According to r2SCAN, tetragonal Y3Pd15Bi2 [P4/mmm, No. 123] has a unit cell volume of 343.6 Å³ and a number of atoms in the cell of 20.